First-principles data

compound	space group	case	functional	result	experiment
AuScF4	Imma	-	DFT-r2SCAN	crystallographic density D_x 4.93 g/cm^3; energy above the lowest-energy combination of other phases 98 meV atom⁻¹; cohesive energy 4.83 eV/atom	-
CoO	C2/m	-	r2SCAN+U	crystallographic density D_x 6.41 g/cm^3; energy above the lowest-energy combination of other phases 34 meV atom⁻¹	CoO (Fm-3m): density 6.438 g/cm³ (298 K)
ZnBeSiO4	I212121	-	DFT-r2SCAN	crystallographic density D_x 4.14 g/cm^3; energy above the lowest-energy combination of other phases 69 meV atom⁻¹; cohesive energy 5.61 eV/atom	-
Er5C2N2	R-3m	-	DFT-r2SCAN	crystallographic density D_x 9.53 g/cm^3; energy above the lowest-energy combination of other phases 12 meV atom⁻¹; electronic density of states at the Fermi level N(E_F) 0.18 per eV per atom	-
WRuN	R3m	-	DFT-PBEsol	crystallographic density D_x 14.47 g/cm^3; average nearest-neighbor distance 2.136 Å; lattice parameter a 2.863 Å; c-axis lattice parameter 14.49 Å; avg. NN distance at the Ru site (3 neighbors) 2.233 Å	-
CsTlSn2Te6	P1	-	r2SCAN+rVV10	crystallographic density D_x 5.64 g/cm^3; energy above the lowest-energy combination of other phases 37 meV atom⁻¹; cohesive energy 2.90 eV/atom	-
Li2CrO3	Ama2	-	r2SCAN+U	crystallographic density D_x 3.19 g/cm^3; energy above the lowest-energy combination of other phases 26 meV atom⁻¹	-
CaHfN2	R-3m	-	DFT-r2SCAN	crystallographic density D_x 7.88 g/cm^3; cohesive energy 6.32 eV/atom	-
Na2FeO3	C2	-	r2SCAN+U	crystallographic density D_x 3.87 g/cm^3	-
ScNi3B2	P6222	-	DFT-r2SCAN	crystallographic density D_x 6.64 g/cm^3; energy above the lowest-energy combination of other phases 18 meV atom⁻¹; cohesive energy 5.60 eV/atom; electronic density of states at the Fermi level N(E_F) 0.68 per eV per atom	-
VFe4AlSi2	P4/mmm	-	DFT-r2SCAN	crystallographic density D_x 6.95 g/cm^3; energy above the lowest-energy combination of other phases -36 meV atom⁻¹; cohesive energy 4.90 eV/atom; electronic density of states at the Fermi level N(E_F) 0.02 per eV per atom	-
Ti5Mn2N2	I4/mmm	-	DFT-r2SCAN	crystallographic density D_x 5.76 g/cm^3; cohesive energy 5.37 eV/atom; electronic density of states at the Fermi level N(E_F) 0.49 per eV per atom	-
elpasolite Rb2NaBiF6	-	-	DFT-r2SCAN	crystallographic density D_x 4.73 g/cm^3; energy above the lowest-energy combination of other phases 16 meV atom⁻¹; cohesive energy 3.85 eV/atom	-
Rb2Pt2Pb	Ibam	-	DFT-r2SCAN	crystallographic density D_x 7.06 g/cm^3; cohesive energy 3.12 eV/atom; electronic density of states at the Fermi level N(E_F) 0.45 per eV per atom	-
gamma′-Fe4N	Pm-3m	-	DFT-PBE	crystallographic density D_x 7.24 g/cm^3; energy above the lowest-energy combination of other phases 20 meV atom⁻¹; cohesive energy 5.02 eV/atom; electronic density of states at the Fermi level N(E_F) 0.87 per eV per atom	density 7212 kg/m³ (E2_1 cubic)
Ca2ZrTiO6	R3	-	DFT-r2SCAN	crystallographic density D_x 4.07 g/cm^3; energy above the lowest-energy combination of other phases 41 meV atom⁻¹; cohesive energy 6.64 eV/atom	-
TaRhSi	Pnma	-	DFT-PBE	crystallographic density D_x 11.71 g/cm^3; cohesive energy 6.98 eV/atom; electronic density of states at the Fermi level N(E_F) 0.20 per eV per atom	-
CsKP4O11	C2	-	DFT-r2SCAN	crystallographic density D_x 2.34 g/cm^3; cohesive energy 4.99 eV/atom	-
BaP2N4	Ima2	-	DFT-r2SCAN	crystallographic density D_x 4.55 g/cm^3; cohesive energy 5.04 eV/atom	-
Ti2Nb3Tc	P4/mmm	-	DFT-r2SCAN	crystallographic density D_x 7.79 g/cm^3; cohesive energy 5.97 eV/atom; electronic density of states at the Fermi level N(E_F) 1.175 per eV per atom	-
spinel Li2ZnCl4	-	-	r2SCAN+rVV10	crystallographic density D_x 2.73 g/cm^3; energy above the lowest-energy combination of other phases -7 meV atom⁻¹; cohesive energy 3.28 eV/atom	-
kyawthuite (BiSbO4)	-	-	DFT-r2SCAN	crystallographic density D_x 8.31 g/cm^3; cohesive energy 4.21 eV/atom	-
RbAuI4	P2_1/c	-	optB86b-vdW	crystallographic density D_x 5.44 g/cm^3; energy above the lowest-energy combination of other phases 5 meV atom⁻¹	-
ReAl6H	Cmcm	no spin	DFT-r2SCAN	crystallographic density D_x 5.08 g/cm^3; cohesive energy 4.06 eV/atom; electronic density of states at the Fermi level N(E_F) 0.253 per eV per atom	-